- orthorhombic Pt₃PdNi₄ (Pmm2): MACE-MPA-0 (machine-learned potential) cell volume V 107.6 Å³, number of atoms in the cell 8
- orthorhombic HfVNi₄ (Pmmn): r2SCAN cell volume V 151.3 Å³, number of atoms in the cell 12, volume per atom 12.61 Å³
- tetragonal CaY₂S₄ (I4̄2d): r2SCAN cell volume V 590.2 Å³, number of atoms in the cell 28, volume per atom 21.08 Å³
- hexagonal Ti₄ZnC₂Sb (P6̄m2): vdW-DF2 cell volume V 123.5 Å³, number of atoms in the cell 8
- monoclinic ZnCd₃S₄ (Cm): Stillinger-Weber (force field) cell volume V (16 atoms) 376.2 Å³, volume per atom 23.51 Å³
- YAg3Ge (P4mm): r2SCAN+SOC cell volume V (5 atoms) 102.2 Å³
- hexagonal CsSn₂AsBr₂ (P6̄m2): PBEsol cell volume V (Z = 1) 193.7 Å³
- trigonal CdZn₅S₆ (P3m1): PBEsol cell volume V (12 atoms) 240.7 Å³
- tetragonal Pb₃SnTe₄ (P4/mmm): HSEsol cell volume V (8 atoms) 262.0 Å³
- monoclinic Sc₂AlGaN₄ (Cm): PET-OMat-S (machine-learned potential) cell volume V 166.7 Å³, number of atoms in the cell 16
- cubic Al₄P₃N (P4̄3m): LDA cell volume V (Z = 1) 135.4 Å³
- monoclinic CuBS₂ (P2₁): r2SCAN cell volume V (Z = 2) 126.3 Å³, volume per atom 15.79 Å³